Compound; Space group; Functional; Result
monoclinic BeHgS2; Cm, No. 8; DFT-r2SCAN; "refractive indices for light polarised (at θ = 84° from z and φ = 0° from x) 2.526; refractive indices for light polarised (along b) 2.546; refractive indices for light polarised (at θ = 6° from z and φ = 180° from x) 2.701"
orthorhombic SnSr3S4; Pmm2, No. 25; r2SCAN and r2SCAN+rVV10; "refractive indices for light polarised (along a) 2.743; refractive indices for light polarised (along b) 2.353; refractive indices for light polarised (along c) 2.634"
Cu2MgSiSe4; Pmn21; DFT-r2SCAN; "refractive indices for light polarised (along a) 2.587; refractive indices for light polarised (along b) 2.684; refractive indices for light polarised (along c) 2.690"
tetragonal AgPN2; I-42d, No. 122; DFT-r2SCAN; "refractive indices for light polarised (across c) 2.367; refractive indices for light polarised (along c) 2.310"
orthorhombic Au2O7Se2; Pba2, No. 32; DFT-r2SCAN; "refractive indices for light polarised (along a) 2.380; refractive indices for light polarised (along b) 2.441; refractive indices for light polarised (along c) 1.907"